First-principles data

KZn4Sb3O12 (R3); DFT (r2SCAN); magnitude of the Sb quadrupole coupling constant: 65.7 MHz; highest ν_NQR(Sb): 18.0 MHz
BaCu3S3 (R-3); DFT (r2SCAN); magnitude of the Cu quadrupole coupling constant: 7.35 MHz; highest ν_NQR(Cu): 3.70 MHz; Vzz(S): -2.44 ×10²¹ V/m²; sulfur electric field gradient (EFG) asymmetry parameter: 0.43; magnitude of the S quadrupole coupling constant: 4.10 MHz; highest ν_NQR(S): 2.11 MHz
Ba4BiSbAt2 (P2/m); r²SCAN+rVV10; magnitude of the Sb quadrupole coupling constant: 63.3 MHz; highest ν_NQR(Sb): 19.0 MHz
CaNiRhGa2 (I-4m2); DFT (r2SCAN); magnitude of the Ni quadrupole coupling constant: 0.870 MHz; highest ν_NQR(Ni): 0.435 MHz; Vzz(Rh): 0.55 ×10²¹ V/m²; rhodium electric field gradient (EFG) asymmetry parameter: 0.00; Vzz(Ga): -2.78 ×10²¹ V/m²; gallium electric field gradient (EFG) asymmetry parameter: 0.09
Ba2Pd6Bi (C2/m); DFT (r2SCAN); magnitude of the Bi quadrupole coupling constant: 40.3 MHz; highest ν_NQR(Bi): 6.51 MHz
Nb2NiRh2 (C2/m); DFT (r2SCAN); magnitude of the Ni quadrupole coupling constant: 9.53 MHz; highest ν_NQR(Ni): 5.37 MHz; Vzz(Rh): 1.38 ×10²¹ V/m²; rhodium electric field gradient (EFG) asymmetry parameter: 0.84
MgBe2TeO6 (C2/c); DFT (r2SCAN); magnitude of the Be quadrupole coupling constant: 0.296 MHz; highest ν_NQR(Be): 0.153 MHz; Vzz(Te): -13.7 ×10²¹ V/m²; tellurium electric field gradient (EFG) asymmetry parameter: 0.12
Rb4KCu3F12 (I4/mmm); DFT (r2SCAN); magnitude of the K quadrupole coupling constant: 2.02 MHz; highest ν_NQR(K): 1.01 MHz
Cs2BO2(OH) (Pnma); DFT (r2SCAN); magnitude of the B quadrupole coupling constant: 2.41 MHz; highest ν_NQR(B): 1.31 MHz
SrPt2CuSi2 (P-3m1); DFT (r2SCAN); magnitude of the Cu quadrupole coupling constant: 11.3 MHz; highest ν_NQR(Cu): 5.67 MHz; Vzz(Si): 2.93 ×10²¹ V/m²; silicon electric field gradient (EFG) asymmetry parameter: 0.00
Ta4ZnGeC2 (P-6m2); DFT (r2SCAN); magnitude of the Ge quadrupole coupling constant: 54.2 MHz; highest ν_NQR(Ge): 9.04 MHz; Vzz(C): 0.05 ×10²¹ V/m²; carbon electric field gradient (EFG) asymmetry parameter: 0.00
Cs4OIBr (P21/m); r²SCAN+rVV10; magnitude of the I quadrupole coupling constant: 66.4 MHz; highest ν_NQR(I): 17.9 MHz; Vzz(Br): -3.20 ×10²¹ V/m²; bromine electric field gradient (EFG) asymmetry parameter: 0.03; magnitude of the Br quadrupole coupling constant: 23.9 MHz; highest ν_NQR(Br): 12.0 MHz
C18H10F8N2O2 (C2/c); r²SCAN+rVV10; magnitude of the N quadrupole coupling constant: 4.00 MHz; highest ν_NQR(N): 3.03 MHz
Cs2NbSBr5 (I4mm); r²SCAN+rVV10; magnitude of the Nb quadrupole coupling constant: 79.9 MHz; highest ν_NQR(Nb): 13.3 MHz; Vzz(S): -7.18 ×10²¹ V/m²; sulfur electric field gradient (EFG) asymmetry parameter: 0.00; magnitude of the S quadrupole coupling constant: 12.0 MHz; highest ν_NQR(S): 6.02 MHz
Cs2GeOSeS (C2/m); r²SCAN+rVV10; magnitude of the S quadrupole coupling constant: 26.5 MHz; highest ν_NQR(S): 13.3 MHz
TiNbCo (Cmcm); DFT (r2SCAN); magnitude of the Nb quadrupole coupling constant: 7.13 MHz; highest ν_NQR(Nb): 1.16 MHz; Vzz(Co): -2.13 ×10²¹ V/m²; cobalt electric field gradient (EFG) asymmetry parameter: 0.09; magnitude of the Co quadrupole coupling constant: 21.7 MHz; highest ν_NQR(Co): 4.64 MHz